Calculated properties

r2SCAN meta-GGA run on PtRhLa3 (P2_1/m) finished: elastic constant (C44) = 22.9 GPa, elastic constant (C55) = 18.9 GPa, elastic constant (C66) = 12.1 GPa, elastic constant (C15) = -0.4 GPa, elastic constant (C25) = -3.5 GPa, elastic constant (C35) = 4.1 GPa
r2SCAN meta-GGA run on Ru2Ta2Y (I4/mmm) finished: elastic constant (C11) = 224 GPa, elastic constant (C12) = 152 GPa, elastic constant (C13) = 130 GPa, elastic constant (C33) = 222 GPa, elastic constant (C44) = 34.7 GPa, elastic constant (C66) = 76.7 GPa